r2SCAN+rVV10 gives C8H6N3NaO2 [C2/c] a bulk modulus of 18 GPa.

diffusion Monte Carlo on cohesion (with LDA's fixed nodes) gives carbon subsulfide [Cmce] a cohesive energy by diffusion Monte Carlo of 5.05 eV per atom.